Calculated properties

Pu2Ni2In (space group P4/mbm), (100) surface, 14.2 Å film by GGA-PBEsol (remark: not the ground state) => calculated band gap 0.00 eV
Rb₂WS₄ (space group Pnma) by r2SCAN+rVV10 => cohesive energy with spin-orbit coupling 4.29 eV/atom
beta-ZrNI, at 300 K by r2SCAN+rVV10 => frequency below which heat is carried (50%) 59 cm-1, frequency below which heat is carried (90%) 140 cm-1
GaIrS (space group Pmn2₁), (011) face, terminated by half a plane of S, with Ga and Ir beneath and, on the other side, terminated by half a plane of S, with Ga beneath by r²SCAN => mean surface energy 1.29 J/m², mean tensile surface stress averaged over directions 0.4 N/m
BaCuTiS₃ (space group Cmcm) by r²SCAN => magnetisation 0.095 T
NaLiCu₂Cl₄ (space group I-42m) by r²SCAN => quadrupole coupling size (Li) 0.048 MHz, highest NQR line (Li) 0.024 MHz, field gradient Vzz (Cu) 2.05 ×10²¹ V/m², field gradient's asymmetry (Cu) 0.00, quadrupole coupling size (Cu) 10.9 MHz, highest NQR line (Cu) 5.45 MHz
YBi₂O₄Cl (space group P4/mmm), at 600 K by r²SCAN => lattice thermal conductivity 3.6 W/(m K), isotopically pure lattice thermal conductivity 3.6 W/(m K), lattice thermal conductivity in 100 nm grains 3.0 W/(m K), lattice thermal diffusivity 1.5 mm²/s, isochoric heat capacity 2.37 MJ/(m³ K), heat capacity weighted anharmonic linewidth percent of frequency 6.3
Rh₂SnGe (space group P2₁/c) by r²SCAN => electrons per atom (filled shells, Ge 4s) 1.4, band centre from the Fermi level (filled shells, Ge 4s) -9.11 eV, electrons per atom (filled shells, Ge 4p) 2.6, band centre from the Fermi level (filled shells, Ge 4p) -3.76 eV
Pm-3m ScPt(110) on R-3c GaBO3(10-11) by r2SCAN+rVV10 with HSE06 band edges (remark: this method failed a lab check: a barrier's change between two metals on one substrate) => electron barrier 0.76 eV, hole barrier 5.55 eV
CaLa₂Te₄ (space group I-42d) by HSE06 + SOC => undoped conductivity over relaxation time (900 K) 0.00042 ×10¹⁸ per Ω m s
BaMg2P2O8 (space group P-3) by HSE => lowest optical phonon at the zone centre (negative if imaginary) 74.64 cm⁻¹
Zn4Si2O7(OH)2·H2O (space group Imm2) by r²SCAN => distance to the next valence band 0.06 eV
BaMg2In (space group P4/nmm) by r²SCAN => electrons per atom (filled shells, Ba 5p) 6.0, band centre from the Fermi level (filled shells, Ba 5p) -13.94 eV, electrons per atom (filled shells, In 5s) 1.7, band centre from the Fermi level (filled shells, In 5s) -5.34 eV, electrons per atom (filled shells, In 5p) 3.6, band centre from the Fermi level (filled shells, In 5p) -1.35 eV
TiPdNiAu, slab model of the (100) surface, about 8 Å thick, with Cu for the outermost Au by GGA-PBEsol => work function 4.38 eV
C₇H₉Br₄NTi (space group Aea2) by r2SCAN+rVV10 shifted to the HSE06 gap => refractive index at long wavelengths 1.90, electronic permittivity 3.63, refractive index at 589 nm 2.00, birefringence at long wavelengths 0.022, birefringence at 589 nm 0.045, Abbe number 11
SrMg₂P₂ (space group I4/mmm) by GGA-PBEsol => volume 22.0 Å³ per atom